[DFT (r2SCAN)] Sr2Al8C7 (R-3m): energy of formation = -0.20 eV/atom
[DFT (r2SCAN)] ThScAu2InSn (P-4m2): energy of formation = -0.75 eV/atom
[DFT (r2SCAN)] Sr2PO3N (Pnma): energy of formation = -2.64 eV/atom
[r2SCAN+U] FrNpF6 (P-1): energy of formation = -3.47 eV/atom
[r2SCAN+rVV10] Y8MgS4 (I4/m): energy of formation = -1.39 eV/atom
[DFT (r2SCAN)] ScTi2B4 (Immm): energy of formation = -0.88 eV/atom
[DFT (r2SCAN)] Cd2Ge2Sb3P (C2) (remark: doubtful: it includes the strain energy of another functional's geometry): energy of formation = -0.03 eV/atom
[DFT (r2SCAN)] Sc2Si (Pnma): energy of formation = -0.66 eV/atom
[DFT (r2SCAN)] Na2SrCeS4 (P2/m): energy of formation = -1.93 eV/atom
[MACE-MPA-0 (machine-learned potential)] V2PdGa (P4/mmm): energy of formation = -0.28 eV/atom
[DFT (r2SCAN)] Mg3CrTa3N8 (R-3m): energy of formation = -1.17 eV/atom
[DFT (r2SCAN)] Nb14WIr (Cmmm): energy of formation = -0.12 eV/atom